First-principles data

| Compound | Space group | Functional | Result |
|---|---|---|---|
| LiZn2GaSe4 | I-42m | PBEsol | unit cell volume (Z = 2) 363.3 Å³; volume per atom 22.71 Å³ |
| HgIn4Sb4S | R3m | PET-OMat-S (machine-learned potential) | unit cell volume (hexagonal axes) 1047 Å³; number of atoms in the cell 30 |